DFT results

| crystal | symmetry | functional | remark | result |
|---|---|---|---|---|
| SrFeSbO5 | P-1 | r²SCAN+U | - | conventional cell volume (Z = 2) 217.6 Å³ |
| perovskite KZnF$_{3}$ | - | PBE+D3 | - | conventional cell volume (Z = 1) 70.48 Å³ |
| Ti$_{2}$AlC MAX phase | P6$_{3}$/mmc | CHGNet 0.3.0 (machine-learned potential) | - | conventional cell volume 111.6 Å³; number of atoms in the cell 8 |
| BeZn3S3Se | R3m | DFT (PBEsol) | - | conventional cell volume (hexagonal axes, Z = 3) 445.8 Å³ |
| Sn$_{3}$CSi$_{12}$ | Fmm2 | DFT (PBEsol) | - | conventional cell volume (64 atoms) 1319 Å³ |
| CuCd$_{3}$O$_{4}$ | Pmma | r²SCAN+U | - | conventional cell volume (Z = 2) 197.9 Å³ |
| MgSn2HgSe4 | Cmmm | r2SCAN meta-GGA | - | conventional cell volume 395.0 Å³; number of formula units Z 2 |
| CaCu$_{2}$SiS$_{4}$ | I$\bar{4}$2m | DFT (PBEsol) | - | conventional cell volume 306.2 Å³; number of formula units Z 2; volume per atom 19.14 Å³ |
| V$_{5}$Cr | Cmmm | r2SCAN meta-GGA | - | conventional cell volume 155.0 Å³; number of atoms in the cell 12 |
| SrLaGa4 | Immm | r2SCAN meta-GGA | - | conventional cell volume (12 atoms) 296.2 Å³ |
| Sc2ZrCu3Al3 | Amm2 | r2SCAN meta-GGA | - | conventional cell volume 297.5 Å³; number of formula units Z 2 |
| Hg$_{2}$CdSTe$_{2}$ | Imm2 | Stillinger-Weber (force field) | - | conventional cell volume (12 atoms) 367.0 Å³ |
| InGaSTe | R3m | PET-MAD-S 1.6+D3(BJ) (machine-learned potential) | - | conventional cell volume (hexagonal axes) 338.2 Å³; number of formula units Z 3 |
| V$_{3}$O$_{5}$ | P2$_{1}$/c | r²SCAN+U | - | conventional cell volume 359.0 Å³; number of atoms in the cell 32; volume per atom 11.22 Å³ |
| LaYGaSn | Amm2 | HSE06 hybrid DFT | - | conventional cell volume (Z = 2) 224.4 Å³ |
| NiPd2Tl | P4/mmm | SOGGA | - | conventional cell volume 60.02 Å³; number of formula units Z 1; volume per atom 15.01 Å³ |
| stannite Cu2CdSnS4 | I-42m | SevenNet-0 (machine-learned potential) | - | conventional cell volume 348.2 Å³; number of formula units Z 2 |
| CrBrI$_{2}$ | Cmcm | optPBE-vdW | not the ground state | conventional cell volume 555.4 Å³; number of formula units Z 4 |
| Bi$_{2}$CdS$_{4}$ | C2/m | optB88-vdW | - | conventional cell volume (28 atoms) 700.8 Å³ |
| In$_{4}$ZrTe$_{4}$ | P$\bar{1}$ | r2SCAN meta-GGA | - | conventional cell volume 294.7 Å³; number of atoms in the cell 9; volume per atom 32.74 Å³ |
| Y$_{2}$CI$_{2}$ | R$\bar{3}$m | r²SCAN+rVV10 | - | conventional cell volume (hexagonal axes) 404.2 Å³; number of formula units Z 3; volume per atom 26.95 Å³ |
| Si$_{2}$C$_{3}$ | I$\bar{4}$m2 | PET-OMat-S (machine-learned potential) | - | conventional cell volume (20 atoms) 190.8 Å³ |
| Na2Mn5Ge2O10 | C2 | r²SCAN+U | - | conventional cell volume (Z = 2) 523.6 Å³; volume per atom 13.78 Å³ |
| rock salt CaTe | - | DFT (PBEsol) | - | conventional cell volume (8 atoms) 249.7 Å³ |